First-principles data

Q: What does r²SCAN give for CaHPZn(112̄0) surface [R3̄m, No. 166] (8.0-Å-thick slab)?
A: The γ_surf is 0.81 J/m².

Q: What does r²SCAN give for Al₅Ba₅Sn(101̄0) surface [P6̄m2, No. 187] (top layer a half layer of Ba, then Al)?
A: The electron work function is 2.21 eV.

Task: estimate the r²SCAN result for AsErOZn [P4/nmm, No. 129] (absolute temperature 300 K).
Answer: percentage ratio of third-order to harmonic forces under classical thermal sampling 18, % of heat-carrying phonon scattering from 4ph processes 9 and off-diagonal contribution to lattice thermal conductivity in percent 3

Task: estimate the MACE-MPA-0 (machine-learned potential) result for Ge_Sn in calcium orthostannate [Pbam, No. 55] (1/8 substitution).
Answer: ΔE_sub 0.43 eV

Task: estimate the HSE06 result for CaPu2Se4 [I-42d].
Answer: computed minimum vertical gap between the valence and conduction bands 2.22 eV

Q: What does r2SCAN+rVV10 give for GePb₄S₅ [I4, No. 79]?
A: The average net Bader charge per Pb atom is 1.05 e, the average net Bader charge per Ge atom is 0.87 e and the average net Bader charge per S atom is -1.02 e.

Task: estimate the r²SCAN result for CeNiSn₂ [Cmcm, No. 63].
Answer: logarithmic volume derivative of the magnetic moment 0.49 and hydrostatic bulk modulus 80.3 GPa

Q: What does GW (G₀W₀@PBEsol) give for a freestanding sheet of BiGeScTe₄ (+3% in-plane biaxial strain)?
A: The computed band gap is 1.18 eV.